DFT results

formula, space group, system, theory, remark, surface ionization potential (IP) [eV]
Ag₂InGaTe₂Se₂(111̄) surface, #5, "outermost layer Te, subsurface Ga, from the bulk band edges", HSE06 hybrid DFT, -, 5.75
ZnGeAsP(110) surface, #24, "outermost layer ZnGeP₂, subsurface ZnGeAs₂, from the bulk band edges", r2SCAN meta-GGA, -, 5.26
Mg(ClO4)2, P21/c, "(011) surface, ending in O over half a plane of O, Cl and 2 O, from the bulk band edges", r2SCAN meta-GGA, -, 9.65
NaBiTe₂(100) surface, #227, -, r2SCAN+rVV10, -, 5.08
Cu₂CdSiSeS₃(111) surface, #8, "outermost layer S, subsurface Si, from the bulk band edges", r2SCAN meta-GGA, -, 5.34
SrSiO3, P212121, "(001) surface, ending in O over Sr, from the bulk band edges", HSE06 hybrid DFT, -, 6.83
Sr3Ga4O9, P-1, "(010) surface, ending in Sr over O, from the bulk band edges", r2SCAN meta-GGA, -, 4.97
BaRh₂Ge₄S₆(100) surface, #61, "outermost layer S, subsurface Ge, from the bulk band edges", HSE06 hybrid DFT, -, 5.57
Ba₃SrF₈(102) surface, #139, "outermost layer Ba₃SrF₈, subsurface Ba₃SrF₈, from the bulk band edges", HSE06 hybrid DFT, -, 8.18
NbV3O10, P-4m2, "(001) surface, ending in 2 O over 3 O, from the bulk band edges", r2SCAN+rVV10, -, 7.70
CrAsTe, Pca21, "(100) surface, 12.6 Å film", r2SCAN meta-GGA, -, 5.08
CeRu4P12, Im-3, "(100) surface, ending in CeP4 over 4 P, from the bulk band edges", HSE06 hybrid DFT, -, 4.83
Cs₂VF₄(001) surface, #139, 14.6 Å thick, vdW-DF-C09, not the ground state, 0.43
Cu₂SiTe₃(111̄) surface, #9, "outermost layer 2 Cu, subsurface Te, from the bulk band edges", r2SCAN+rVV10, -, 4.71
podlesnoite (BaCa₂(CO₃)₂F₂), -, "(110) surface plane, outermost layer O, subsurface C, from the bulk band edges", HSE06 hybrid DFT, -, 6.96
CsBeBr₃(010) surface, #36, 7.1 Å thick, HSE06 hybrid DFT, -, 7.02